Computed values

MgInGaTe2S2 (P1) was studied in DFT (r2SCAN), where its lowest optical-branch frequency at the BZ center (negative for an imaginary mode) equals 68.10 1/cm, its average ε∞ equals 6.358 and its n∞ (orientational average) equals 2.522.
Within DFT (r2SCAN), Co2SbTe (No. 187) is found to have a modulus of the Co atomic spin moment with SO coupling of 1.49 μ_B and a total spin moment (SOC included) of 2.66 μB per formula unit.
CaPt2GeSi (P4/nmm) was studied in DFT (r2SCAN), where its lightness in the CIE L*a*b* color space equals 80, its CIELAB a* equals -2, its CIELAB b* (+ yellow, − blue) equals 12 and its CIE 1976 a,b chroma equals 12.
Within DFT (r2SCAN), V6AuSi (No. 200) is found to have a formation energy from the elements of -0.28 eV atom⁻¹.
Ba2Au3ZnGa4 (P-4m2) was studied in DFT (r2SCAN), where its gallium 4s occupation number per atom equals 1.5, its centre of gravity of the occupied Ga 4s states with respect to the Fermi energy equals -6.03 eV, its gallium 4p occupation number per atom equals 2.6 and its centre of gravity of the occupied Ga 4p states with respect to the Fermi energy equals -2.64 eV.
Rb2TbScTe4 (No. 10) was studied in r2SCAN+rVV10 with HSE06 band edges, where its p-type doping limit above the VBM equals -0.65 eV and its EC − EF at the n-type dopability limit equals -0.81 eV.
C8H16BrCoN4O5 (P21/m) was studied in r2SCAN+rVV10, where its E_above_hull equals 322 meV atom⁻¹, its E_coh per atom equals 4.27 eV atom⁻¹ and its density ρ equals 1.89 g/cm^3.
Cs2PdSe8 (I41/acd) was studied in r2SCAN+rVV10, where its average volume per atom equals 32.8 A^3/atom.